According to DFT (PBEsol), tetragonal TiZnIr$_{2}$ (space group #123) has a transverse speed of sound in a polycrystal of 2.481 km/s and an elastic Debye temperature of 344.9 K.
At the r2SCAN+U+rVV10 level, triclinic NiCo$_{5}$O$_{12}$ (space group #2) (absolute temperature 300 K) shows a frequency below which heat is carried (50%) of 147 cm-1 and a frequency below which heat is carried (90%) of 313 cm-1.
According to r2SCAN meta-GGA, NaNd2OsO6 (space group P21/c) has an electrons per atom (filled shells, Nd 5d) of 1.2, a band centre from the valence band top (filled shells, Nd 5d) of -3.87 eV, an electrons per atom (filled shells, Os 5d) of 5.2, a band centre from the valence band top (filled shells, Os 5d) of -4.35 eV, an electrons per atom (filled shells, O 2p) of 4.9 and a band centre from the valence band top (filled shells, O 2p) of -3.38 eV.
According to r2SCAN meta-GGA, monoclinic GaAl$_{2}$As$_{3}$ (space group #9) (absolute temperature 600 K) has a frequency below which heat is carried in 100 nm grains (50%) of 75 cm-1 and a frequency below which heat is carried in 100 nm grains (90%) of 157 cm-1.
At the r2SCAN meta-GGA level, hexagonal CeMgAg (space group #189) shows a states at the Fermi level of 0.87 per eV per atom.
According to DFT (PBEsol), triclinic MgIn$_{2}$Se$_{2}$Te$_{2}$ (space group #1) has a lowest optical phonon at the zone centre (negative if imaginary) of 53.59 cm⁻¹.
According to r2SCAN meta-GGA, amorphous tungsten-nitrogen (65 at.% W and 35 at.% N) (remark: a learned potential made the glass) has a density of 15.580 g/cm³, a mean coordination of 9.254, a mean bond length of 2.618 Å and a formation energy of 0.053 eV/atom.
According to r2SCAN+rVV10, a hexagonal WC (10$\bar{1}$0)/AlB2-type YSi$_{2}$ (10$\bar{1}$0) stack, coincidence cell 3 has a work of separation of 3.56 J/m², a shortest distance across of 1.91 Å and a contact potential of 0.991 eV.
According to DFT (PBEsol), rhombohedral SrIr$_{2}$Zn (space group #166) has a resistivity at 300 K of 64.1 μΩ cm.
According to HSE06 hybrid DFT, a (001) film of CuSn$_{2}$ (thickness of about 12 Å, with substitution of the outermost Sn by Al) has a work function of 4.08 eV.
At the r2SCAN shifted to the HSE06 gap level, triclinic AgCu$_{2}$SiF$_{8}$ (space group #2) shows a refractive index at long wavelengths of 2.26, an electronic permittivity of 5.11, a refractive index at 589 nm of 1.52, a birefringence at long wavelengths of 1.505, a birefringence at 589 nm of 0.392 and an onset of direct absorption at 1 per μm of 0.69 eV.
At the r2SCAN meta-GGA level, monoclinic K$_{3}$Lu(PO$_{4}$)$_{2}$ (space group #11) (absolute temperature 300 K) shows a median speed (heat carriers along the worst direction) of 1.5 km/s and a median lifetime (heat carriers along the worst direction) of 3.9 ps.
At the HSE06 hybrid DFT level, hexagonal InN (10$\bar{1}$0) on a cubic C (100) substrate, coincidence cell 3 (remark: this method missed its lab check) shows a valence offset (film less substrate) of -0.42 eV and a conduction offset (film less substrate) of -5.03 eV.
According to r2SCAN meta-GGA, hexagonal HfRuGa (space group #189) has a volume of 16.1 Å³/atom.
At the r2SCAN+U level, monoclinic V$_{6}$O$_{13}$ (space group #12) shows a permittivity at 633 nm (ε1) of 4.8 and a permittivity at 633 nm (ε2) of 3.4.
According to r2SCAN+rVV10, monoclinic Rb$_{2}$PbSn$_{2}$S$_{4}$ (space group #12) has a band centre from the valence band top (filled shells, Sn 5s) of -6.41 eV, an electrons per atom (filled shells, Sn 5p) of 2.0, an electrons per atom (filled shells, S 3p) of 4.8 and a band centre from the valence band top (filled shells, S 3p) of -2.83 eV.